Simulation summary

- ordered Hf0.5Zr0.5O2 (#125): MACE-MPA-0 (machine-learned potential) unit cell volume 135.9 Å³, number of atoms in the cell 12
- PdGdGe (#189): HISS volume of the unit cell 176.9 Å³, number of atoms in the cell 9
- rocksalt LiBr (#225): LAK unit cell volume (8 atoms) 166.3 Å³, volume per atom 20.78 Å³
- RuKP (#129): r²SCAN+rVV10 unit-cell volume 162.5 Å³, number of atoms in the cell 6
- Cu2Ni3Pd5C2 (#216): DFT (PBE) conventional cell volume 1160 Å³, number of atoms in the cell 96
- GaLa2Te (#63): DFT (PBEsol) conventional cell volume 482.3 Å³, number of formula units Z 4, volume per atom 30.14 Å³
- TiV5Au2 (P-4m2): r2SCAN meta-GGA unit cell volume 119.0 Å³, number of atoms in the cell 8, volume per atom 14.88 Å³
- La3ScLu4S12 (Pm): r2SCAN meta-GGA volume of the unit cell (20 atoms) 472.5 Å³
- VNb4Ta18CrS16 (#6): r²SCAN+rVV10 volume of the conventional unit cell 715.2 Å³, number of atoms in the cell 40
- NaBiO3 (Pnma): r2SCAN meta-GGA cell volume 258.4 Å³, number of formula units Z 4, volume per atom 12.92 Å³
- RbYF4 (P4/mmm): PET-MAD-S 1.6 (machine-learned potential) cell volume V (6 atoms) 96.92 Å³, volume per atom 16.15 Å³
- YTe3 (Cmcm): r²SCAN+D4 unit cell volume (Z = 4) 483.0 Å³, volume per atom 30.19 Å³